First-principles data

Task: estimate the DFT (r2SCAN) result for ScPd2 (Fddd).
Answer: cell volume V (Z = 8) 397.7 Å³

Task: estimate the PET-MAD-S 1.6 (machine-learned potential) result for In$_5$BAlP$_7$ (R3m, rhombohedral).
Answer: conventional cell volume (hexagonal axes, 42 atoms) 963.6 Å³